HSE06 predicts that tetragonal MgSc2In [P4/mmm, No. 123] has a unit cell volume of 90.03 Å³ and a number of atoms in the cell of 4. PET-MAD-S 1.6 (machine-learned potential) predicts that tetragonal ScAgS2 [P-421m, No. 113] has a volume of the conventional unit cell (8 atoms) of 155.0 Å³. r²SCAN predicts that cubic Ti6PdGe [Pm-3, No. 200] has a conventional cell volume of 127.8 Å³ and a number of atoms in the cell of 8. GGA-PBEsol gives tetragonal PbSnAs2 [I-42d, No. 122] a conventional cell volume of 452.2 Å³ and a number of atoms in the cell of 16. HSE06+D3 gives orthorhombic VOF3 [Cmc21, No. 36] a conventional cell volume of 275.6 Å³, a number of atoms in the cell of 20 and a volume per atom of 13.78 Å³. GGA-PBE predicts that rhombohedral Li5Cl4Br [R-3m, No. 166] has a unit cell volume (hexagonal axes) of 539.9 Å³ and a number of formula units Z of 3. LDA gives Sc2CS [I-42d] a conventional cell volume of 258.8 Å³ and a number of formula units Z of 4. r²SCAN predicts that rhombohedral Y3Ag3TiS8 [R-3m, No. 166] has a unit cell volume (hexagonal axes) of 997.2 Å³ and a number of atoms in the cell of 45.